First-principles data

crystal & space group & functional & result \\
\hline
Ni4Si3Ge & Pm, monoclinic & GGA-PBE & cell volume 100.8 Å³; number of formula units Z 1 \\
Hg3Se2Te & C222, orthorhombic & r²SCAN & cell volume 755.1 Å³; number of atoms in the cell 24; volume per atom 31.46 Å³ \\